Computed values

Crystal  Symmetry  Method  Result
C4 N4 Pd1 Zn1  I-4m2, No. 119  r2SCAN meta-GGA  electronic contribution to the dielectric constant 2.77; lowest zone-center optical phonon frequency 67 cm^-1; maximum zone-center phonon frequency with LO-TO splitting 2276 cm^-1
Li1 S2 Sc1  P-3m1, No. 164  r2SCAN meta-GGA  electronic contribution to the dielectric constant 6.35